DFT results

[r²SCAN] monoclinic Mg9W12(OH)2S24Br16 (C2): energy of formation = -1.27 eV/atom
[r²SCAN] tetragonal Sr2Pd4Zn3Ga intermetallic (P-4m2): reflectance (450 nm) = 54 %, reflectance (550 nm) = 66 %, reflectance (633 nm) = 69 %, reflectance (650 nm) = 69 %
[GGA-PBEsol] rhombohedral barium molybdenum oxide (Ba3Mo2O9) (R-3c): hole mass (harmonic mean over directions) = 5.673 m_e
[HSE] colquiriite-type LiCaCrF6: calculated band gap = 6.05 eV
[r²SCAN] Sc2MgNi2 (P4/mbm): permittivity at 633 nm (ε1) = -6.1, permittivity at 633 nm (ε2) = 14
[r²SCAN] monoclinic Cu7AgAu4 intermetallic (C2/m): interband ε2 (3 eV) = 8.2, interband ε2 (5 eV) = 4.4
[r2SCAN+D3(BJ)] tetragonal yttrium zirconium arsenide (YZrAs) (I4/mmm), (100) slab, 6.1 Å thick film: density of states within about 0.2 eV of the Fermi level = 1.173 states/eV per atom
[r2SCAN+D3(BJ)] trigonal Ti2TaS5Se (P3m1), pressure: 3 GPa: lowest optical phonon at the zone centre (negative if imaginary) = 36.78 cm⁻¹
[r2SCAN+rVV10] tetragonal lanthanum yttrium scandium oxide (La2YScO) (P4/mmm): colour CIELAB (L*) = 82, colour CIELAB (a*) = 0.00, colour CIELAB (b*) = 1, colour CIELAB (C*) = 1
[r²SCAN] tetragonal magnesium aluminum yttrium carbide (MgAlY6C2) (P4/mmm), m/n superlattice, m = 2, n = 2: density = 4.190 g/cm³, mean distance to the nearest neighbour = 2.661 Å, lattice constant a = 4.924 Å, lattice constant c = 19.90 Å, mean distance from Mg to its 12 nearest neighbours = 3.529 Å, mean distance from Al to its 12 nearest neighbours = 3.460 Å
[r2SCAN+rVV10] monoclinic Ge4F4I3Br (Cm): lowest optical phonon at the zone centre (negative if imaginary) = 38.36 cm⁻¹
[HSE] ilmenite NiTiO3, Ni(2p3/2) photoemission peak: binding energy from the valence band top = 851.12 eV